Simulation summary

Calculations on Al12 Cd4 Mg13 in I-43m, No. 217 with r²SCAN yield an energy of formation of 0.0 eV/atom. Calculations on Sc2RhPd5 in Pbam with r²SCAN yield a states at the Fermi level of 0.80 per eV per atom. With r²SCAN+U, we obtain for the (100) facet of NaFe(SO4)F·2H2O in P2_1/m, No. 11 (outermost layer 2 H, subsurface Na) an outer atoms move out from slab middle (H) of -0.80 Å. Calculations on Cl8 Mn3 Sn1 in R-3m, No. 166 with r²SCAN+U+rVV10 yield an electron density of states mass of 7.4 m_e, an effective density of conduction states at 300 K of 5e+20 per cm³, a distance to the next conduction band of its spin of 0.00 eV, a hole mass of 2.8 m_e, a hole density of states mass of 7.9 m_e and an effective density of valence states at 300 K of 5.6e+20 per cm³. Calculations on K1 Se4 Ti2 in P2/m, No. 10 with r²SCAN+rVV10 yield a calculated band gap of 0.0 eV. With r²SCAN, we obtain for Ga1 Y2 Zn16 in R3m, No. 160 an electrons per atom (filled shells, Y 4d) of 3.0, a band centre from the Fermi level (filled shells, Y 4d) of -2.29 eV, an electrons per atom (filled shells, Zn 3d) of 10, a band centre from the Fermi level (filled shells, Zn 3d) of -7.94 eV, an electrons per atom (filled shells, Ga 4s) of 1.6 and a band centre from the Fermi level (filled shells, Ga 4s) of -6.84 eV. With r²SCAN, we obtain for In12 Pt1 Y4 in Im-3m, No. 229 a field gradient Vzz (Y) of 4.28 ×10²¹ V/m², a field gradient's asymmetry (Y) of 0.00 and a field gradient Vzz (Pt) of 0.00 ×10²¹ V/m². With r²SCAN, we obtain for RuAl2 in Pnma a volume of 14 Å³/atom. With HSE06 with spin–orbit coupling, we obtain for holes in 3R-Lu2CCl2 a Seebeck coefficient at 900 K (doping 1e+18 per cm³) of 848 μV/K, a Seebeck coefficient at 900 K (doping 1e+19 per cm³) of 651 μV/K, a Seebeck coefficient at 900 K (doping 1e+20 per cm³) of 453 μV/K and a Seebeck coefficient at 900 K (doping 1e+21 per cm³) of 254 μV/K. With r²SCAN, we obtain for Fe2 Ni1 Pt6 in Fmmm, No. 69 a sizes of spin moments (with spin-orbit coupling, Fe) of 3.44 μB, a sizes of spin moments (with spin-orbit coupling, Ni) of 1.00 μB, a sizes of spin moments (with spin-orbit coupling, Pt) of 0.40 μB and a net spin moment (with spin-orbit coupling) of 9.98 μB per formula unit. With r²SCAN, we obtain for In1 Sn1 Ti6 in Pm-3, No. 200 an elastic constant (C11) of 226 GPa, an elastic constant (C12) of 55.2 GPa and an elastic constant (C44) of 51.9 GPa. With HSE06, we obtain for O_N in O0.4545Hf0.1818Si0.1818N0.1818 glass (mean over sites) (remark: this method failed its lab check in oxides; a learned potential made the glass) a transition level above valence band (+1/-1) of 3.61 eV and a transition level below conduction band (+1/-1) of 0.78 eV. Calculations on Ni2SnSb in P-6m2 (+2.25% biaxial strain in the (11-20) plane) with r²SCAN yield a strain normal to the (11-20) plane of -2.333 %. Calculations on At3 Cs1 Ge1 in R3m, No. 160 with r²SCAN shifted to the HSE06 gap with spin–orbit coupling yield a refractive index at 589 nm (across c) of 3.02 and a refractive index at 589 nm (along c) of 2.78. With r²SCAN, we obtain for Co3 Ni3 Pt2 in R-3m, No. 166 an energy of formation of 0.0 eV/atom. With r²SCAN+rVV10, we obtain for a rhombohedral NaHoS2(0001)/trigonal MgAl2C2(0001) stack a work of separation of 0.329 J/m², a shortest distance across of 2.83 Å and an interface dipole of -0.804 eV. With PBEsol, we obtain for Cd1 S3 Se2 Zn4 in R3m, No. 160 (on the lattice of MgZn4S3Se2) a calculated smallest direct gap of 1.239 eV. Calculations on Ag1 Ga1 O1 S1 in P2_1/c, No. 14 with PBEsol yield an onset of strong absorption (10 per μm) of 2.781 eV, a reflectance at 589 nm of 21.22 %, a refractive index at 589 nm of 2.687, an extinction coefficient at 589 nm of 0.221, a refractive index at 193 nm of 1.707 and an extinction coefficient at 193 nm of 1.552. With r²SCAN+rVV10 with dielectric-dependent hybrid r²SCAN band edges, we obtain for the cubic ZnSe(110)/cubic ZnS(110) interface (remark: this method missed its lab check) a conduction offset (film less substrate) of -0.46 eV. With r²SCAN+rVV10, we obtain for BaRh4As12 in Im-3 a bulk modulus of 123 GPa. Calculations on La3YNi4O10 in Pm with HSE06 yield an energy of formation of -2.5 eV/atom. Calculations on Ba1 P2 Ti1 in R-3m, No. 166 with r²SCAN yield a lowest optical phonon at the zone centre (negative if imaginary) of 107.4 cm⁻¹. With HSE06, we obtain for Na1 O5 Ti1 V1 in C2/c, No. 15 a calculated least direct gap of 3.85 eV and a calculated band gap with spin-orbit coupling of 3.85 eV. Calculations on Al1 P3 Sr3 in Pnma, No. 62 with r²SCAN+rVV10 yield a field gradient Vzz (Al) of -1.24 ×10²¹ V/m², a field gradient's asymmetry (Al) of 0.36, a quadrupole coupling size (Al) of 4.38 MHz and a highest NQR line (Al) of 1.28 MHz.